Crystal	Symmetry	System	Method	Peak figure of merit with holes at 600 K for the lattice scaled from 300 K
rhombohedral bismuth telluride	-	temperature: 300	derived from AMSET without the carriers' screening of phonons (r2SCAN's bands fitted to HSE06's, with spin-orbit coupling), and from the phonons' Boltzmann equation (r2SCAN+rVV10)	0.66
CuAlTe2	I-42d	-	derived from AMSET without the carriers' screening of phonons (r2SCAN's bands fitted to HSE06's, with spin-orbit coupling), and from the phonons' Boltzmann equation (r2SCAN+rVV10)	0.251
Ag2BeSiTe4	I-4	-	derived from AMSET without the carriers' screening of phonons (r2SCAN's bands fitted to HSE06's, with spin-orbit coupling), and from the phonons' Boltzmann equation (r2SCAN+rVV10)	0.803
Ga2SiSe	I-42d	-	derived from AMSET without the carriers' screening of phonons (r2SCAN's bands fitted to HSE06's, with spin-orbit coupling), and from the phonons' Boltzmann equation (r2SCAN)	0.368